Compound & Symmetry & Functional & Result \\
\hline
SnPbCl$_4$ & P-1 & r2SCAN meta-GGA & m$_h$* (harmonic average over directions) 2.298 m₀; max. Γ phonon freq. (computed cell) 221.7 cm⁻¹; ΔE$_{mix}$ vs. P21/m PbCl$_2$ and P21/m SnCl$_2$ 3.796 meV atom⁻¹ \\
chalcopyrite MgSiSb$_2$ & - & HSE06 hybrid DFT & m$_h$* (harmonic average over directions) 0.196 m₀ \\